Computed values

[r2SCAN+rVV10] ZrSbF₇ [Cmme]: conventional cell volume = 488.2 Å³, number of formula units Z = 4, volume per atom = 13.56 Å³
[r²SCAN] β-tin Ge [I41/amd]: unit cell volume (4 atoms) = 74.80 Å³, volume per atom = 18.70 Å³
[r2SCAN+rVV10] tin telluride SnTe [Pnma]: unit-cell volume (8 atoms) = 257.7 Å³
[PET-OMAD-S (machine-learned potential)] zirconium hafnium selenide ZrHfSe₄ [Cmmm]: volume of the unit cell (12 atoms) = 306.2 Å³
[BEEF-vdW] Mn3Sn [Pm-3n] (remark: not the ground state): unit cell volume = 131.9 Å³, number of formula units Z = 2
[r²SCAN] CdZn₃Se₂Te₂ [Pm]: volume of the conventional unit cell = 215.6 Å³, number of atoms in the cell = 8, volume per atom = 26.95 Å³
[r2SCAN+rVV10] EuBr₂·6H₂O [P321]: conventional cell volume = 232.7 Å³, number of atoms in the cell = 21
[SCAN+rVV10] Sc4AsSbPBi [P2/m]: cell volume = 181.2 Å³, number of atoms in the cell = 8, volume per atom = 22.65 Å³
[r²SCAN] Pu(BH₄)₃ [Fm3̄c]: cell volume = 1440 Å³, number of atoms in the cell = 128
[SevenNet-0 (machine-learned potential)] vanadium nickel silicide VNi₄Si₁₀ [R3̄m]: cell volume V (hexagonal axes, 45 atoms) = 618.1 Å³
[r²SCAN] BaHfWO6 [P-1]: unit-cell volume = 275.6 Å³, number of atoms in the cell = 18, volume per atom = 15.31 Å³
[r²SCAN] cesium lithium telluride CsLi₃Te₂ [C2/m]: volume of the unit cell = 733.9 Å³, number of formula units Z = 4
[r2SCAN+U] copper fluoride CuF₂ [Pnma]: volume of the unit cell (12 atoms) = 140.6 Å³
[HSE06+D3(BJ)] PtClBr3 [Cc]: conventional cell volume (Z = 4) = 522.7 Å³
[GGA-PBEsol] FrRbK₂OBr₂ [I4mm]: unit cell volume = 480.4 Å³, number of formula units Z = 2
[r2SCANh] lithium nickel oxide Li₂Ni₃O₆ [C2/m]: cell volume V = 196.5 Å³, number of formula units Z = 2